Calculated properties

NiAlCu2 [I-4m2] by EAM (force field) → unit cell volume (8 atoms) 103.5 Å³, volume per atom 12.94 Å³
Ca2PbSi3O9 [P-1] by r²SCAN → volume of the conventional unit cell 393.3 Å³, number of atoms in the cell 30
Co2TiCl7 [P2/c] by r2SCAN+U+rVV10 → unit cell volume 513.4 Å³, number of formula units Z 2, volume per atom 25.67 Å³
Ag4CdHgSn2S4Se4 [P1] by r²SCAN → unit cell volume 419.9 Å³, number of formula units Z 1, volume per atom 26.24 Å³